## CuBC4N4 (copper(I) tetracyanoborate) (P-43m, cubic), (211) surface
r2SCAN meta-GGA results
surface energy: 0.39 J/m2

## CdGaSbSe (R3m), (11-20) surface, 19.4 Å film
r2SCAN meta-GGA results
surface energy: 0.43 J/m2

## Zn2SrSb2 (I4/mmm, tetragonal), (103) surface
r2SCAN meta-GGA results
surface energy: 0.30 J/m2

## Zn5TeSe4 (R3m, rhombohedral), (11-23) surface
r²SCAN+rVV10 results
surface energy: 0.60 J/m2

## MgB4O7 (magnesium tetraborate) (Iba2, orthorhombic), (011) surface
r²SCAN+rVV10 results
surface energy: 0.93 J/m2

## Ca3As2O6 (P21/c), (010) surface
r2SCAN meta-GGA results
surface energy: 0.32 J/m2

## IrCoMnSi (F-43m, cubic), (110) surface
r2SCAN meta-GGA results
surface energy: 2.08 J/m2

## NiAs-type manganese monoselenide, (10-12) surface
r2SCAN meta-GGA results
surface energy: 0.59 J/m2